DFT results

Compound  Space group  Case  Theory  Remark  Result  lab value
orthorhombic GeS(001) deposited on orthorhombic BiVO<sub>4</sub>(010)  -  -  r²SCAN+rVV10 with HSE06 band edges  -  valence band lineup (film measured from the substrate) 2.66 eV; conduction band lineup (film measured from the substrate) 0.797 eV  -
NbNi<sub>2</sub>TeSe<sub>2</sub>  P2<sub>1</sub>/m  -  r²SCAN+rVV10  -  average QTAIM atomic volume of Ni 12.2 Å3; average QTAIM atomic volume of Nb 13.6 Å3; average QTAIM atomic volume of Te 30.5 Å3; average QTAIM atomic volume of Se 28.9 Å3  -
rhombohedral KNdTe<sub>2</sub>(0001) deposited on orthorhombic BaCl<sub>2</sub>(001), coincidence cell 3  -  -  r²SCAN+rVV10  -  work of separation 0.634 J m⁻²; shortest nearest-neighbour distance across the interface 2.89 Å; interface dipole -1.69 eV  -
amorphous Al49Si32Hf19 oxynitride with 20% N  -  -  r²SCAN+rVV10  a learned potential made the glass; this method failed its lab check; its conductivities tend to be low  Allen-Feldman thermal conductivity at 600 K 1.20 W/(m K)  -
Zn3O2(CO3)  P1  -  r²SCAN+rVV10  -  magnetic moment per atom 0.00 μ_B/atom  -
cubic Ag(111) deposited on trigonal Sm<sub>2</sub>O<sub>2</sub>S(01-11), coincidence cell 2  -  -  r²SCAN+rVV10  this method failed a lab check: work of separation  work of separation 0.813 J m⁻²  -
Cu<sub>2</sub>FeGeTe<sub>4</sub>  I-42m  -  r²SCAN+rVV10  -  size of the spin moment per iron atom with spin-orbit interaction included 3.23 μ_B  -
Sm2Ru3Si5  P4/mnc  -  DFT-r2SCAN  -  ω<sub>p</sub> 1.55 eV; square root of the mean-square Fermi velocity 2.56 ×10⁵ m/s; resistivity–mean free path product (ρλ) 55.6 ×10⁻¹⁶ Ω m²; ω<sub>p</sub>,min 1.42 eV; max. plasma freq. 1.77 eV; resistivity × MFP along the best axis 44.0 ×10⁻¹⁶ Ω m²  -
Na<sub>4</sub>SiCN<sub>4</sub>  C2/m  -  DFT-r2SCAN  -  lowest optical-branch frequency at the BZ center (negative for an imaginary mode) 109.0 cm⁻¹; mean high-frequency relative permittivity 3.122; n<sub>∞</sub> (orientational average) 1.767  -
BiF3  Pnma  -  DFT-r2SCAN  -  computed hydrostatic deformation potential of the lowest direct gap (dE/d ln V) -1.62 eV; hydrostatic bulk modulus 65.1 GPa  -
Ba<sub>6</sub>Bi<sub>3</sub>N<sub>2</sub>  I4/mmm  +1% [110] uniaxial strain  DFT-r2SCAN  -  atomic volume 37.9 A^3/atom  -
CuAlTe2  I-42d  -  DFT-r2SCAN  -  crystallographic density D<sub>x</sub> 5.24 g/cm^3; energy relative to competing phases -37 meV atom⁻¹; cohesive energy 3.43 eV per atom  density = 5.5 g/cm³ (chalcopyrite)
MnZn<sub>2</sub>Ga  P4/mmm  -  DFT-r2SCAN  metallic, and in good metals electrons carry most of the heat  bulk/shear modulus ratio 1.63; speed of longitudinal sound waves 4.66 km s⁻¹; speed of sound (transverse waves) 2.70 km s⁻¹; average acoustic velocity 3.00 km s⁻¹; Debye temperature T<sub>D</sub> 371 K; amorphous limit of the lattice thermal conductivity 0.97 W/(m K)  -
Ba6IrPt  R-3  -  DFT-r2SCAN  -  elastic modulus c<sub>11</sub> 24.1 GPa; elastic modulus c<sub>12</sub> 7.0 GPa; elastic modulus c<sub>13</sub> 10.4 GPa; elastic modulus c<sub>33</sub> 33.4 GPa; elastic modulus c<sub>44</sub> 8.8 GPa; elastic modulus c<sub>14</sub> -2.6 GPa  -
Co<sub>5</sub>Ni<sub>4</sub>Pt<sub>4</sub>  I4/m  -  DFT-r2SCAN  -  elastic modulus c<sub>11</sub> 308 GPa; elastic modulus c<sub>12</sub> 187 GPa; elastic modulus c<sub>13</sub> 183 GPa; elastic modulus c<sub>33</sub> 316 GPa; elastic modulus c<sub>44</sub> 134 GPa; elastic modulus c<sub>66</sub> 118 GPa  -
PrTl<sub>7</sub>  Fm-3m  without spin polarization  DFT-r2SCAN  -  G 12.6 GPa; tensile modulus 34.2 GPa  -